Simulation summary

## Sc2ZrN3 (Immm)
hybrid DFT (HSE06) results
remark: without LO-TO splitting
highest optical phonon frequency at Γ: 564 cm⁻¹

## NaTlSiF6 (P312)
DFT (r2SCAN) results
density of states effective mass for electrons: 2.1 m_e
Nc at room temperature: 7.7e+19 cm^-3
CB1–CB2 separation: 1.10 eV
hole eff. mass: 1.7 m_e
m*_DOS,h: 3.3 m_e
effective density of states in the valence band at room temperature: 1.5e+20 cm^-3

## NaYTe2 (R-3m)
hybrid DFT (HSE06) results
calculated direct band gap: 2.98 eV
calculated band-gap energy (incl. SOC): 1.54 eV

## Ag2S (Cmcm)
hybrid DFT (HSE06) results
ΔEf: -0.15 eV per atom
expt.: Ag2S (P21/c): formation enthalpy -33 kJ/mol (298 K)

## Tb2Al3Ge4 (Cmce)
DFT (r2SCAN) results
400–700 nm absorption cross section per volume of a sphere in water in the small-particle limit: 9.2 μm²/μm³
700–1350 nm absorption cross section per volume of a sphere in water in the small-particle limit: 2.9 μm²/μm³

## Ca2InBi5 (I4/mmm)
r²SCAN+rVV10 results
remark: metallic, and in good metals electrons carry most of the heat
K/μ: 4.77
longitudinal sound velocity: 2.66 km/s
speed of sound (transverse waves): 1.08 km/s
Debye-averaged speed of sound: 1.22 km/s
T_Debye: 117 K
minimum lattice thermal conductivity: 0.28 W/(m K)

## ZnTe/Hg0.625Mg0.375Se on ZnTe(001)
HSE06 + spin-orbit coupling results
CBO (Hg0.625Mg0.375Se − ZnTe): -1.633 eV
VBO (ZnTe − Hg0.625Mg0.375Se): 0.583 eV
calculated band gap Eg of ZnTe: 1.989 eV
calculated band gap Eg of Hg0.625Mg0.375Se: 0.939 eV

## Er5Au2Bi (I4/mcm), (110) surface, ending in half a plane of Er over Er2Bi2 and, on the other side, ending in half a plane of Er over Au
DFT (r2SCAN) results
mean surface energy γ: 1.21 J m⁻²
mean direction-averaged surface stress (tensile positive): 0.9 N/m